First-principles data

Pd3Mg2Y3 (P6_3/mcm) / r²SCAN / unit-cell volume: 347.0 Å³ / number of formula units Z: 2
Ga3Al2P4Bi (R3m) / r²SCAN / unit cell volume (hexagonal axes): 671.3 Å³ / number of atoms in the cell: 30
GaGeSb (Pmma) / r2SCAN+rVV10 / unit-cell volume (Z = 4): 321.4 Å³
ZnPtTaLi (F-43m) / r²SCAN / unit cell volume: 231.4 Å³ / number of formula units Z: 4